First-principles data

monoclinic K5InMo4O16 [No. 15]
functional: DFT-r2SCAN
unit cell volume (Z = 4): 1695 Å³

hexagonal Nb3AlN2 [No. 194]
functional: DFT-r2SCAN
unit cell volume: 157.5 Å³
number of atoms in the cell: 12

orthorhombic CaGa2Sn [No. 62]
functional: r2SCAN+D3(BJ)
unit cell volume (Z = 4): 368.9 Å³

cubic HfS [No. 225]
functional: DFT-r2SCAN
unit cell volume: 136.5 Å³
number of atoms in the cell: 8

orthorhombic LaTaSiO6 [No. 20]
functional: DFT-PBE
unit cell volume (36 atoms): 515.5 Å³

tetragonal CuAsN2 [No. 122]
functional: GAM
unit cell volume: 189.1 Å³
number of atoms in the cell: 16
volume per atom: 11.82 Å³

orthorhombic BaF2
functional: vdW-DF
unit cell volume (Z = 4): 226.0 Å³

CoAuAg4Sn6 [P-3m1]
functional: MACE-MPA-0 (machine-learned potential)
unit cell volume (12 atoms): 271.7 Å³

PtZnSn2 [P-3m1]
functional: PET-OMAD-S (machine-learned potential)
unit cell volume (4 atoms): 83.02 Å³

MgIn2Te4 [I-42m]
functional: r2SCAN+rVV10
unit cell volume (Z = 2): 491.0 Å³
volume per atom: 35.07 Å³

CsNa2TaSe3O [Cm]
functional: DFT-PBEsol
unit cell volume (16 atoms): 453.9 Å³

Mo3Ni [Pm-3n]
functional: DFT (LDA)
unit cell volume: 110.9 Å³
number of atoms in the cell: 8

Ca2Zn3Al [P63/mmc]
functional: DFT-r2SCAN
unit cell volume (12 atoms): 238.4 Å³
volume per atom: 19.86 Å³

rhombohedral KTlO2 [No. 166]
functional: DFT-PBEsol
unit cell volume (hexagonal axes, 12 atoms): 187.0 Å³
volume per atom: 15.58 Å³

monoclinic TlAg3Te2 [No. 6]
functional: DFT-PBE
unit cell volume: 363.5 Å³
number of formula units Z: 2
volume per atom: 30.29 Å³

cubic PdCoNi2 [No. 216]
functional: PET-OMat-S (machine-learned potential)
unit cell volume: 195.2 Å³
number of formula units Z: 4

La2YIn3S6 [C2/m]
functional: DFT-HSE06
unit cell volume (24 atoms): 670.1 Å³
volume per atom: 27.92 Å³

HoPtBi [P42/mmc]
functional: DFT-PBEsol
unit cell volume (Z = 2): 152.9 Å³

CeRh2In [I4/mmm]
functional: DFT-PBE
unit cell volume: 153.4 Å³
number of atoms in the cell: 8

monoclinic BaScAuTe3 [No. 11]
functional: DFT-PBEsol
unit cell volume: 355.3 Å³
number of formula units Z: 2

monoclinic CoSi3P3 [No. 4]
functional: DFT-r2SCAN
unit cell volume: 429.8 Å³
number of formula units Z: 4

tetragonal NaAgO [No. 139]
functional: PET-OMAD-S (machine-learned potential)
unit cell volume: 408.9 Å³
number of atoms in the cell: 24

rhombohedral Mg2SnGeO6 [No. 146]
functional: PET-OMat-S (machine-learned potential)
unit cell volume (hexagonal axes): 321.6 Å³
number of formula units Z: 3

hexagonal Ti2Ga [No. 194]
functional: MS2
unit cell volume (6 atoms): 95.09 Å³
volume per atom: 15.85 Å³

monoclinic Ti2Pd3 [No. 12]
functional: DFT-r2SCAN
unit cell volume (Z = 2): 152.4 Å³

CsAgBr2I [I4/mmm]
functional: DFT-PBEsol
unit cell volume (Z = 4): 655.6 Å³

wolframite-type InNbO4
functional: r2SCAN+D3(BJ)
unit cell volume: 144.0 Å³
number of formula units Z: 2

orthorhombic Li6GeSi [No. 74]
functional: DFT-r2SCAN
unit cell volume (32 atoms): 481.0 Å³
volume per atom: 15.03 Å³

cubic HfS2 [No. 205]
functional: r2SCAN+rVV10
unit cell volume: 244.0 Å³
number of formula units Z: 4

Na2Co3S6 [P-31m]
functional: DFT-r2SCAN
unit cell volume (Z = 1): 189.9 Å³
volume per atom: 17.26 Å³

tetragonal ZrPd2Ag [No. 139]
functional: HISS
unit cell volume: 133.0 Å³
number of formula units Z: 2

hexagonal Ta3Sn2PbSe6 [No. 189]
functional: PET-MAD-S 1.6 (machine-learned potential)
unit cell volume (12 atoms): 289.8 Å³